Calculated properties

Crystal; Space group; Theory; Cell volume V [Å³]; Number of formula units Z; Volume per atom [Å³]
Pb2Sn2MgSe5; Cm, No. 8; SevenNet-l3i5 (machine-learned potential); 550.7; 2; 27.53